Calculated properties

r2SCAN, of the electrons alone, at long wavelengths run on InGaSe3 (P6_1) finished: refractive index = 2.584, birefringence = 0.015
r2SCAN, of the electrons alone, at long wavelengths run on Tl2SrO2 (R-3m) finished: refractive index = 2.470, birefringence = 0.163